Calculations on Al4P3As (No. 38) with LDA yield a unit cell volume (16 atoms) of 331.4 Å³ and a volume per atom of 20.71 Å³.

With r2SCAN, we obtain for Ag8P (I4/mmm) a unit cell volume of 307.9 Å³ and a number of atoms in the cell of 18.

With PET-OMat-S (machine-learned potential), we obtain for Cu6P3As (No. 166) a unit cell volume (hexagonal axes) of 479.8 Å³ and a number of formula units Z of 3.

Calculations on Li3Sb (No. 123) with PBEsol yield a unit cell volume of 71.69 Å³, a number of atoms in the cell of 4 and a volume per atom of 17.92 Å³.